DFT (r2SCAN) run on Ba3Pd3Au2 [Cmcm, #63] finished: barium 5d density of states at the Fermi energy per eV per barium atom = 0.39, palladium 4d density of states at the Fermi energy per eV per palladium atom = 0.23, gold 5d density of states at the Fermi energy per eV per gold atom = 0.076
r2SCAN+U run on KMgCrF6 [P-31c] finished: energy separation to the next valence band of the same spin = 0.00 eV, absolute energy difference between the majority- and minority-spin VBMs = 2.40 eV
DFT (r2SCAN) run on TaBiV2O10 [Amm2, #38], at the lattice parameters of TaNbV2O10 finished: average distance from each atom to its closest neighbor = 1.785 Å, avg. NN distance at the Bi site (5 neighbors) = 2.043 Å
DFT (r2SCAN) run on AlNb2N3(10-12) surface [P6_3/mmc, #194] finished: work function φ = 4.81 eV
r2SCAN+U run on MnSb3(PO4)6 [P1, #1] finished: dNN(P–O) = 1.48 Å, dNN(Mn–O) = 1.93 Å, dNN(Sb–O) = 1.93 Å
r2SCAN+U shifted to the HSE06 gap run on Ag2MgCoF6 [P2_1/c, #14] finished: direct absorption edge (α = 1 μm⁻¹) = 4.25 eV, calculated energy difference ΔE (absorption onset minus band gap) = 1.02 eV, direct absorption edge (α = 10 μm⁻¹) = 6.36 eV, absorption coefficient at 589 nm from direct transitions = 0.00 per μm, theoretical maximum power conversion efficiency of a 0.5 μm thick solar cell from direct absorption = 0.1 %
DFT (r2SCAN) run on D019 Mg0.25Cd0.75 [P6_3/mmc, #194] finished: dNN(Mg–Cd) = 3.04 Å
r2SCAN+U run on NiPtCrO6 [P-31c, #163] finished: O 2p electron count per atom (filled states) = 4.8, EF-referenced center of mass of the occupied O 2p partial DOS = -3.73 eV
DFT (r2SCAN) run on Nb2RhSi2 [C2/m, #12] finished: 11 component of the elastic stiffness tensor in Voigt notation = 335 GPa, 12 component of the elastic stiffness tensor in Voigt notation = 177 GPa, 13 component of the elastic stiffness tensor in Voigt notation = 126 GPa, 22 component of the elastic stiffness tensor in Voigt notation = 302 GPa, 23 component of the elastic stiffness tensor in Voigt notation = 166 GPa, 33 component of the elastic stiffness tensor in Voigt notation = 370 GPa
DFT (r2SCAN) run on Pt2Ni2CuRu3 [Fmmm, #69], -1% isotropic strain within the (001) plane finished: calculated energy gap = 0.00 eV
r2SCAN+U run on Li4MnWO6 [C2, #5] finished: conduction-band effective mass = 2.20 m0
r2SCAN with HSE06 band edges run on MgCdO2 [R-3m], Al on Mg's site, in the growth that favours it most finished: E_f(q = +1, EF = E_VBM) = -2.04 eV, E_f(q = 0, EF = E_VBM) = 0.87 eV
r2SCAN+rVV10 run on I4/mmm In(101) covered by Fm-3m Pt(111), coincidence cell 4 finished: W_sep = 3.23 J m⁻², shortest film–substrate distance = 2.60 Å, work function difference (Pt minus In) = 1.90 eV
DFT (PBEsol) run on Li3PO4 (lithium phosphate) [Pnma, #62], +3% isotropic strain within the (010) plane finished: frequency of the lowest Γ-point optical mode (negative values denote imaginary frequencies) = 83.79 1/cm
r2SCAN+U run on AlTiW2O8 [P-1, #2] finished: energy separation to the next valence band of the same spin = 0.09 eV
optB88-vdW run on SrMg2Rh2(1 0 0) surface [P4/mbm, #127], d_slab = 11.6 Å (remark: doubtful: it includes the strain energy of another functional's geometry) finished: surface energy = 1.61 J m⁻²